DFT results

In5GaAl4As2Sb8 (C2) / DFT-PBEsol / unit cell volume (40 atoms) 1212 Å³ / volume per atom 30.31 Å³
Na2LiTlF6 (Fm-3m) / DFT (r2SCAN) / cell volume V (40 atoms) 552.0 Å³
Au1 I2 Li1 (R3̄m) / r2SCAN+rVV10 / cell volume V (hexagonal axes) 394.9 Å³ / number of atoms in the cell 12
Mg2 O4 Zr1 (C2/m) / MACE-MPA-0 (machine-learned potential) / unit cell volume 188.5 Å³ / number of formula units Z 2
Cd1 O2 Zn1 (Cmmm) / DFT (r2SCAN) / volume of the conventional unit cell 232.6 Å³ / number of formula units Z 4
MgSe (Cm) / WC / volume of the unit cell 321.0 Å³ / number of atoms in the cell 12 / volume per atom 26.75 Å³
Cs1 K5 P2 (P3m1) / PET-OMat-S (machine-learned potential) / conventional cell volume (8 atoms) 306.0 Å³
Co3 Cu1 (R3̄m) / SevenNet-0 (machine-learned potential) / cell volume V (hexagonal axes) 133.6 Å³ / number of atoms in the cell 12
K1 La1 O6 Ru2 (P4/mmm) / DFT-PBEsol / volume of the unit cell 119.2 Å³ / number of atoms in the cell 10
Nb1 P1 (I4₁md) / optB88-vdW / cell volume 129.6 Å³ / number of formula units Z 4
MnInAl2 (I4/mmm) / hybrid DFT (HSE06) (remark: doubtful) / unit cell volume 146.4 Å³ / number of atoms in the cell 8
Au1 Cu1 Ni1 Sn1 (F4̄3m) / DFT-PBEsol / volume of the unit cell (16 atoms) 241.9 Å³
GaAlSb2 (Pm) / DFT-PBEsol / unit cell volume 347.3 Å³ / number of formula units Z 3
Ga1 Ge2 Pd7 (I4/mmm) / DFT (r2SCAN) / volume of the unit cell 313.2 Å³ / number of formula units Z 2
Sn2GeSi (Cm) / GFN1-xTB (tight binding) / unit cell volume (8 atoms) 223.2 Å³
OsSi2P4 (P1) / DFT (r2SCAN) / unit cell volume (Z = 1) 113.5 Å³
Sc8AuGa2 (C2/m) / DFT (r2SCAN) / unit cell volume (Z = 2) 484.0 Å³ / volume per atom 22.00 Å³
Ba1 Bi2 Ca2 (P3̄m1) / DFT (r2SCAN) / cell volume V 204.2 Å³ / number of formula units Z 1 / volume per atom 40.85 Å³
monoclinic Ag₂CO₃ / optB86b-vdW / cell volume V (12 atoms) 150.2 Å³
Br1 O1 Pr1 (P4/nmm) / DFT-PBE / cell volume 148.4 Å³ / number of atoms in the cell 6
K4 Li1 O4 Tl1 (I222) / DFT (r2SCAN) / cell volume V 358.0 Å³ / number of atoms in the cell 20
Be1 H2 (I4̄2d) / DFT-PBEsol / cell volume 91.21 Å³ / number of formula units Z 4
BaLu2O3 (P-3m1) / AM05 / unit cell volume (Z = 1) 90.08 Å³ / volume per atom 15.01 Å³
B1 BaS / PBE+D3 / conventional cell volume 259.3 Å³ / number of formula units Z 4
ZnGeN2 (R3m) / DFT-PBEsol / cell volume V (hexagonal axes) 138.6 Å³ / number of atoms in the cell 12 / volume per atom 11.55 Å³
B1 H1 In1 K1 O9 P2 (P1̄) / DFT-PBE / cell volume V (30 atoms) 378.1 Å³
Au3 Ni1 Ti4 (P4/mmm) / MACE-MPA-0 (machine-learned potential) / volume of the unit cell (Z = 1) 130.0 Å³ / volume per atom 16.25 Å³
Al2 Ba1 O6 Ti1 (R32) / DFT-PBEsol / unit cell volume (hexagonal axes) 322.8 Å³ / number of atoms in the cell 30
Cd1 Sb2 (I4₁22) / DFT-PBEsol / cell volume V (12 atoms) 367.3 Å³
Ag1 Ba3 Nb2 O9 (C2/m) / DFT (r2SCAN) / unit cell volume 435.6 Å³ / number of atoms in the cell 30
K2BaPdV2O8 (P-1) / r2SCAN+rVV10 / unit cell volume 216.4 Å³ / number of atoms in the cell 14
Au3 Y4 Zn1 (P4/mmm) / vdW-DF2 / volume of the unit cell 193.6 Å³ / number of formula units Z 1